According to r²SCAN, copper dissolved at low concentration in Nb₄Al₄Si₄C₁₁ (P3m1, #156) has a heat of solution of Cu of 2.11 eV, a heat of solution of Cu at saturation of 2.27 eV, a change of volume by one atom of Cu of -0.9 Å³ and an excess of the heat at saturation over that from the element of 0.16 eV.